AgHg2AsBr2 (I-42d, tetragonal) by r2SCAN+rVV10 => density 6.91 g/cm³, energy above competing phases 46 meV/atom, cohesive energy 2.08 eV/atom
PrCd3P3 (P63/mmc, hexagonal) by DFT (r2SCAN) => density 5.61 g/cm³, energy above competing phases -18 meV/atom
ZrBe5 (P6/mmm, hexagonal), spin-unpolarized by DFT (r2SCAN) => density 3.63 g/cm³, cohesive energy 4.38 eV/atom, states at Fermi level 0.27 per eV per atom [measured: ZrBe5 (P6/mmm): density = 3.598 g/cm³ (X-ray density)]
LaNi2H7 (Amm2, orthorhombic) by DFT (r2SCAN) => density 5.64 g/cm³, energy above competing phases 90 meV/atom, cohesive energy 3.29 eV/atom, states at Fermi level 0.12 per eV per atom
KAgNi2F6 (Fm-3m, cubic) by DFT (PBE) => density 4.80 g/cm³, energy above competing phases 10 meV/atom, cohesive energy 3.78 eV/atom
PBrCl8 (Cm, monoclinic) by r2SCAN+D4 => density 2.30 g/cm³, energy above competing phases 74 meV/atom
FeNiBe2 (I4/mmm, tetragonal) by DFT (r2SCAN) => density 5.98 g/cm³, energy above competing phases 118 meV/atom, cohesive energy 4.43 eV/atom, states at Fermi level 0.27 per eV per atom
Fe2NiRh (P4/mmm, tetragonal) by DFT (r2SCAN) => density 9.10 g/cm³, energy above competing phases 70 meV/atom, cohesive energy 4.97 eV/atom, states at Fermi level 0.78 per eV per atom
Fe2Mo3N6 (P6322, hexagonal) by DFT (r2SCAN) => density 7.16 g/cm³, energy above competing phases -6 meV/atom, cohesive energy 5.42 eV/atom, states at Fermi level 0.05 per eV per atom
Co2UO6 (P-31m, trigonal) by r2SCAN+U => density 8.04 g/cm³, energy above competing phases 44 meV/atom
lithium metasilicate (Cmc21, orthorhombic) by DFT (r2SCAN) => density 2.55 g/cm³, energy above competing phases -42 meV/atom, cohesive energy 5.46 eV/atom [measured: density = 2.52 g/cm³]
CaCu5-type SrCu5 by DFT (r2SCAN) => density 7.16 g/cm³, energy above competing phases -6 meV/atom, cohesive energy 3.59 eV/atom, states at Fermi level 0.47 per eV per atom